Simulation summary

DFT-PBEsol predicts that Zr4B2SbS (P-6m2, hexagonal) has a unit cell volume of 137.8 Å³, a number of formula units Z of 1 and a volume per atom of 17.22 Å³. DFT-r2SCAN gives Zr3PdN (Cmcm, orthorhombic) a unit cell volume of 342.4 Å³ and a number of atoms in the cell of 20. DFT-r2SCAN predicts that Au4Cd10As (R3m) has a unit cell volume (hexagonal axes, Z = 3) of 950.8 Å³. r2SCANh gives double perovskite Ba2InSbO6 a unit cell volume (Z = 4) of 564.8 Å³. PET-OMAD-S (machine-learned potential) predicts that CuPt-ordered Ga0.5Al0.5As has a unit cell volume (hexagonal axes) of 274.0 Å³, a number of atoms in the cell of 12 and a volume per atom of 22.83 Å³. HSEsol predicts that Ta2Ru7Co (P3m1, trigonal) (remark: doubtful) has a unit cell volume (Z = 1) of 138.3 Å³. MACE-MPA-0 (machine-learned potential) gives Cd2Zn2S3Se (P3m1, trigonal) a unit cell volume (16 atoms) of 384.5 Å³. r2SCAN+U gives Ca2CoPtO6 (P-1) a unit cell volume of 113.8 Å³, a number of formula units Z of 1 and a volume per atom of 11.38 Å³. DFT (LDA) gives Al5BN6 (P3m1) a unit cell volume (Z = 1) of 114.9 Å³. DFT-PBE gives HfTiMo2C4 (C2/m, monoclinic) a unit cell volume of 173.3 Å³, a number of formula units Z of 2 and a volume per atom of 10.83 Å³. PBE+D3(BJ) gives WPF (P-6m2, hexagonal) a unit cell volume (Z = 2) of 88.26 Å³. DFT-PBEsol predicts that Ag4BC (P4/mmm) has a unit cell volume (6 atoms) of 84.69 Å³ and a volume per atom of 14.11 Å³. optB88-vdW gives PrB6 (Pm-3m, cubic) a unit cell volume (7 atoms) of 71.12 Å³. DFT-r2SCAN predicts that La4O5 (P-3m1, trigonal) has a unit cell volume of 1313 Å³, a number of formula units Z of 8 and a volume per atom of 18.23 Å³. DFT-PBEsol predicts that ZnAl4As4S (R3m, rhombohedral) has a unit cell volume (hexagonal axes) of 667.4 Å³, a number of atoms in the cell of 30 and a volume per atom of 22.25 Å³. r2SCAN+U predicts that MnS2O7 (C2, monoclinic) has a unit cell volume (20 atoms) of 259.8 Å³. PET-MAD-S 1.6 (machine-learned potential) predicts that AlVSe4 (C2, monoclinic) has a unit cell volume (12 atoms) of 326.3 Å³. DFT-r2SCAN predicts that Li5Zn6Sc3S13 (P3m1, trigonal) has a unit cell volume of 493.6 Å³ and a number of formula units Z of 1. DFT-r2SCAN gives ThNi2In2 (P4/nmm, tetragonal) a unit cell volume of 198.9 Å³, a number of formula units Z of 2 and a volume per atom of 19.89 Å³. MACE-MPA-0 (machine-learned potential) predicts that α-B (R-3m) has a unit cell volume (hexagonal axes, 36 atoms) of 258.1 Å³. DFT-PBEsol predicts that CaZn7O8 (P3m1, trigonal) has a unit cell volume of 197.3 Å³, a number of atoms in the cell of 16 and a volume per atom of 12.33 Å³. DFT-r2SCAN predicts that BN (Pm-3n, cubic) has a unit cell volume of 362.4 Å³ and a number of atoms in the cell of 24. DFT-r2SCAN predicts that AgNO3 (R-3c, rhombohedral) has a unit cell volume (hexagonal axes) of 392.7 Å³ and a number of formula units Z of 6. DFT-PBE predicts that Ga2Sc3AlB2N8 (C2) has a unit cell volume of 340.2 Å³ and a number of formula units Z of 2.